{"formula": "PbNiIO6", "sg": "P312, trigonal", "xc": "r2SCAN shifted to the HSE06 gap", "long-wavelength refractive index": 2.33, "ion-clamped dielectric constant": 5.45, "n(589 nm)": 2.61, "zero-frequency electronic birefringence Δn(0)": 0.198, "optical anisotropy Δn (589 nm)": 0.790, "direct absorption onset at α = 1 μm⁻¹ [eV]": 1.74}
{"formula": "K2HfBr5Cl", "sg": "I4mm, tetragonal", "xc": "r2SCAN+rVV10", "absolute value of the nuclear quadrupole coupling constant of hafnium [MHz]": 572, "highest ν_NQR(Hf) [MHz]": 122, "electric field gradient V_zz at Cl [×10²¹ V/m²]": 4.35, "Cl quadrupolar asymmetry parameter η_Q": 0.00, "absolute value of the nuclear quadrupole coupling constant of chlorine [MHz]": 8.59, "highest ν_NQR(Cl) [MHz]": 4.30}
{"formula": "VBr2", "sg": "P-3m1, trigonal", "xc": "HSE06 hybrid DFT", "calculated electronic band gap [eV]": 4.10}
{"formula": "SnGeSi4", "sg": "P3m1, trigonal", "case": "-1.6% uniaxial deformation along [0001]", "xc": "GGA-PBEsol", "lowest optical phonon frequency at Γ (imaginary shown as negative) [1/cm]": 38.07}